Computed values

Within r²SCAN, cubic NbMn4Zn [F-43m] is found to have a modulus of the manganese nuclear quadrupole coupling e²Qq/h of 28.6 MHz, a highest ν_NQR(Mn) of 7.94 MHz, an electric field gradient V_zz at Zn of -0.61 ×10²¹ V/m², a zinc electric field gradient (EFG) asymmetry parameter of 0.00, a modulus of the zinc nuclear quadrupole coupling e²Qq/h of 1.80 MHz and a highest ν_NQR(Zn) of 0.541 MHz.
CuBi2 [C2/m] was studied in r2SCAN+rVV10, where its mean Cu Bader volume equals 14.3 Å^3 and its mean Bi Bader volume equals 29.8 Å^3.
monoclinic C18H12N2S2 [C2] was studied in HSEsol, where its theoretical direct gap E_g,dir equals 3.824 eV and its directionally averaged hole effective mass (harmonic mean) equals 2.299 mₑ.
Within SG4, triclinic ScSeCl7 [P1] (remark: doubtful) is found to have a directionally averaged hole effective mass (harmonic mean) of 6.636 mₑ.